{"compound": "zincite (OZn)", "method": "SevenNet-0+D3(BJ) (machine-learned potential)", "cell volume V [Å³]": 48.61, "number of atoms in the cell": 4}
{"compound": "ordered W0.5Mo1.5Ta", "space_group": "Cmm2, orthorhombic", "method": "DFT (LDA)", "cell volume V [Å³]": 190.2, "number of atoms in the cell": 12}
{"compound": "AlNSc3", "space_group": "P63/mmc, hexagonal", "method": "DFT-r2SCAN", "cell volume V [Å³]": 177.2, "number of formula units Z": 2, "volume per atom [Å³]": 17.72}
{"compound": "Co4HfNbSi4", "space_group": "Cmmm, orthorhombic", "method": "HISS", "cell volume V [Å³]": 249.5, "number of atoms in the cell": 20, "volume per atom [Å³]": 12.48}
{"compound": "Bi2CuFeO6", "space_group": "R3", "method": "r²SCAN+U", "cell volume V (hexagonal axes) [Å³]": 362.7, "number of formula units Z": 3, "volume per atom [Å³]": 12.09}
{"compound": "S5Se3TiZr3", "space_group": "P3m1, trigonal", "method": "rVV10", "cell volume V [Å³]": 280.0, "number of formula units Z": 1}
{"compound": "As4Ga3In", "space_group": "Pm, monoclinic", "method": "DFT-HSE06", "cell volume V [Å³]": 194.1, "number of formula units Z": 1}
{"compound": "B2Be7Cu3", "space_group": "R3m, rhombohedral", "method": "DFT-PBE", "cell volume V (hexagonal axes, 36 atoms) [Å³]": 297.7}
{"compound": "GeO2", "space_group": "Pnma, orthorhombic", "method": "DFT-PBEsol", "cell volume V [Å³]": 122.6, "number of formula units Z": 4, "volume per atom [Å³]": 10.21}
{"compound": "AlGaMgSe3Te", "space_group": "P1, triclinic", "method": "DFT-PBEsol", "cell volume V [Å³]": 186.2, "number of formula units Z": 1}
{"compound": "BaGa4O8Sr", "space_group": "P-31m, trigonal", "method": "rMS-RPBEl", "cell volume V [Å³]": 211.8, "number of formula units Z": 1}
{"compound": "CuZnTi2O6", "space_group": "R3", "method": "DFT-PBE", "cell volume V (hexagonal axes) [Å³]": 316.7, "number of atoms in the cell": 30, "volume per atom [Å³]": 10.56}